Calculated properties

Formula & Symmetry & Functional & Result \\
\hline
Mo$_{7}$V$_{5}$ & C2/m & r²SCAN & formation energy per atom -0.12 eV atom⁻¹ \\
CaAu3Ge & P4/nmm & r²SCAN & color coordinate L* 83; a* 1; colour coordinate b* 9; colour coordinate C* (CIELAB) 9 \\